Al2WO6 (P-31m) (at p = 10 GPa) was studied in PBEsol (remark: without LO-TO splitting), where its top zone-centre optical mode equals 901 cm^-1. rutile-type IrO2 (sheared by +1.12% between the [100] and [001] axes) was studied in MACE-MPA-0 (machine-learned potential), where its minimum optical phonon frequency ω_min at the Γ point (imaginary modes negative) equals 132.1 cm^-1. P3221 SiO2(10-10) on Pnna BiTaO4(010) was studied in r2SCAN+rVV10, where its shortest film–substrate distance equals 1.63 Å. ThB12H12 (Cc) was studied in r2SCAN shifted to the HSE06 gap, where its RI at 589 nm (7° from the c axis) equals 1.39, its refractive index n for 589 nm light polarised nearly normal to the b–c plane equals 1.61 and its nb(589 nm) equals 1.64. Sr2CdSi (Amm2) was studied in r2SCAN, where its computed band gap equals 0.0 eV. Within r2SCAN shifted to the HSE06 gap, Ba(AsF6)(BF4) (Pnma) is found to have a refractive index in the long-wavelength limit of 1.38, an ε∞ of 1.90, a real part of the complex refractive index at 589 nm of 1.38, a zero-frequency electronic birefringence Δn(0) of 0.002, a birefringence value (Δn) at λ = 589 nm of 0.002 and an Abbe number of 110. GeF4 (I-43m) was studied in r2SCAN+rVV10, where its G equals 5.1 GPa, its Young's modulus equals 13.7 GPa, its Poisson's ratio σ equals 0.34, its ρ_calc equals 3.37 g/cc, its bulk modulus (K) equals 14.4 GPa and its elastic anisotropy index Aᵁ equals 3.1. As measured, it has a density of 3.148 g/cm³ (solid). Co2RuAl3 (P4/mmm) was studied in r2SCAN, where its mean atoms-in-molecules (AIM) charge on Co equals -1.84 e, its mean atoms-in-molecules (AIM) charge on Ru equals -2.32 e and its mean atoms-in-molecules (AIM) charge on Al equals 2.00 e. HfCo2Pd (P4/mmm) was studied in r2SCAN + SOC, where its orbital contribution to the Hf magnetic moment with spins oriented along the c axis equals -0.015 μB, its orbital contribution to the Co magnetic moment with spins oriented along the c axis equals 0.063 μB, its orbital contribution to the Pd magnetic moment with spins oriented along the c axis equals 0.007 μB, its orbital magnetic moment of cobalt with spins along the a axis equals 0.062 μB and its orbital magnetic moment of palladium with spins along the a axis equals 0.005 μB. Within r2SCAN+D3(BJ)-ATM, SrPtWO6 (P312) is found to have a static dielectric constant κ of 14. Sr5CaSe6 (C2/m) was studied in r2SCAN+rVV10, where its calcium electric field gradient (Vzz) equals -0.063 ×10²¹ V/m², its calcium electric field gradient (EFG) asymmetry parameter equals 0.58, its Ca quadrupolar coupling constant CQ (absolute value) equals 0.062 MHz and its max. NQR freq. (Ca) equals 0.013 MHz. Within r2SCAN, BiMn7O12 (Im-3) is found to have a saturation magnetisation μ_0M_s of 1.58 T and a P(EF) of 100 %.